Simulation summary

| Formula | Space group | Theory | CIE L* | a* value | b* value | Chroma C* |
|---|---|---|---|---|---|---|
| NbNiRuPt | Pmmm | DFT (r2SCAN) | 84 | 0.00 | 1 | 1 |
| Ca₅Pt₃ | P6₃/mcm | DFT (r2SCAN) | 80 | 0.00 | 22 | 22 |